Crystal  Symmetry  Case  Method  Lattice part of the thermal conductivity parallel to c at 300 K (Boltzmann transport theory, HSE06 hybrid DFT) [W/(m K)]
AgCdGaTe₃  Cm  temperature: 300  HSE06  2.20